First-principles data

Q: What does r2SCAN give for MgZrS2 (P63/mmc)?
A: The ΔHf is -1.69 eV atom⁻¹.

Task: estimate the r2SCAN result for Y2CF (R-3m, #166).
Answer: crystallographic density Dx 4.84 g/cm^3, atomization energy per atom 6.02 eV atom⁻¹ and DOS(EF) 0.284 per eV per atom

Q: What does r²SCAN+rVV10 give for Sr11Te9Cl4 (R-3m, #166)?
A: The calculated band gap is 2.22 eV.

Q: What does r2SCAN give for K3MgF5 (P4/mmm)?
A: The net magnetic moment μ is 0.00 Bohr magnetons per atom.

Q: What does r2SCAN give for Y3Pd2Si3 (Cmcm, #63)?
A: The V/N is 19.6 A^3/atom.

Task: estimate the r2SCAN result for ReBeGa2 (I4/mmm, #139) (remark: the magnetic order is undecided).
Answer: highest magnetic moment on any atom 0.64 Bohr magnetons, saturation magnetisation μ_0M_s 0.00 T, absolute value of the spin polarization at EF 0.0 % and energy gain of the FM state over the most stable alternative spin configuration -3 meV per magnetic atom

Task: estimate the SevenNet-l3i5 (machine-learned potential) result for Ca3BN3 (P4/mmm) (-3.6% biaxial strain in the (001) plane).
Answer: E_strained − E_unstrained 19.00 meV/atom and average in-plane normal stress (+ tensile, − compressive) -5.984 GPa

Task: estimate the PBEsol result for Y2NH2 (P-3m1, #164).
Answer: net magnetic moment μ 0.00 Bohr magnetons per atom

Task: estimate the vdW-DF-cx result for Si substituting for Al (4-fold site) in Al2NP (P3m1) (under -2% of biaxial strain in the (0001) plane (on the ordered crystal's own axes), 1 in 18) (remark: doubtful: differences from other cells or methods may come from unequal k-meshes, smearings or other settings).
Answer: net spin magnetic moment per cell 0.003 Bohr magnetons and largest local magnetic moment (spin contribution) 0.000 Bohr magnetons

Task: estimate the r²SCAN+rVV10 result for CuInSnTe4 (I-4).
Answer: V/N 32.3 A^3/atom

Q: What does r2SCAN give for HfZrAu (I4mm, #107)?
A: The ΔHf is -0.46 eV atom⁻¹.

Q: What does r2SCAN give for KNi2O4 (R-3m, #166)?
A: The ΔHf is -1.25 eV atom⁻¹.